Crystal; Symmetry; Case; Functional; Phonon-limited resistivity at 300 K [μΩ cm]; experiment
TaNbSi; P3m1; -; r2SCAN; 20.9; -
SrCaNi₂P₂; No. 194; -; PBEsol; 17.7; -
KSn; Cmcm; -; PBEsol; 50.4; -
Ti2CuAl5; P4/mmm; -; r2SCAN; 8.4; -
TaPt₂; No. 71; -; r2SCAN; 13.7; -
Zr₂SiAsTe₂; No. 115; -; r2SCAN; 18.2; -
body-centered cubic V; -; -0.75% biaxial strain in the (110) plane; PBEsol; 23.8; unstrained V (bcc, Im-3m): resistivity = 20 μΩ cm (298 K)
LaMgCd₂; No. 225; -; r2SCAN; 16.8; -